Simulation summary

| Compound | Symmetry | System | Functional | Work function [eV] |
|---|---|---|---|---|
| ZrTa2B6 | P6/mmm | (10-13) surface plane | r2SCAN meta-GGA | 4.32 |
| Heusler Rh2MnSn | Fm-3m | (100) surface, ending in half a plane of MnSn over 2 Rh | r2SCAN meta-GGA | 4.05 |
| Si2Te | Cmcm | (010) surface | r2SCAN+rVV10 | 4.13 |
| CsCl-type MnRh | - | (110) surface plane | r2SCAN meta-GGA | 4.57 |
| Pd2B | Pnnm | (110) surface plane | r2SCAN meta-GGA | 4.34 |
| Sc3Sb2Te | - | (010)-oriented slab, about 12 Å thick ({110} on the underlying cubic axes) | r2SCAN meta-GGA | 4.01 |
| Ca5Bi3O | I4/mcm | (001) surface plane, top layer CaBi2, then 2 Ca | r2SCAN+rVV10 | 4.59 |
| Ca2Rh3Si5 | C2/c | (001) surface plane | r2SCAN meta-GGA | 3.95 |